Computed values

Hf₂WO₄(PO₄)₂ (space group Pbcn) was studied in DFT-HSE06, where its calculated minimum direct band gap equals 5.45 eV, its calculated SOC-corrected band gap equals 5.43 eV and its calculated minimum direct band gap with spin-orbit coupling equals 5.43 eV.
Within DFT-HSE06, arsenic pentafluoride (space group I4/m) is found to have a calculated minimum direct band gap of 6.95 eV and a calculated SOC-corrected band gap of 6.72 eV.